First-principles data

LDA+U run on indium vanadium oxide InVO4 (I4_1/amd, #141) finished: volume of the unit cell = 289.8 Å³, number of atoms in the cell = 24, volume per atom = 12.08 Å³
DFT (r2SCAN) run on LaPdAuZn intermetallic (R3m, #160) finished: unit-cell volume (hexagonal axes, Z = 3) = 257.1 Å³, volume per atom = 21.42 Å³
DFT (r2SCAN) run on Ac7Pt5Tl (Cmcm) finished: unit cell volume = 1712 Å³, number of atoms in the cell = 52
DFT (r2SCAN) run on Cs2LaRuO6 (I4/mmm) finished: unit cell volume (Z = 2) = 325.7 Å³
B3LYP run on RhBO3 (R-3c) finished: cell volume V (hexagonal axes, 30 atoms) = 276.3 Å³, volume per atom = 9.210 Å³
SevenNet-l3i5 (machine-learned potential) run on lanthanum scandium selenide LaScSe3 (P3m1, #156) (remark: doubtful: it relaxed to a cell whose proportions differ from the given one's by over 8%) finished: unit cell volume (Z = 1) = 137.8 Å³
r2SCAN+rVV10 run on In4AsP3 (P63mc) finished: volume of the unit cell = 417.9 Å³, number of atoms in the cell = 16
DFT (r2SCAN) run on RbYTe2O8 (C2/c, #15) finished: unit cell volume = 639.4 Å³, number of atoms in the cell = 48, volume per atom = 13.32 Å³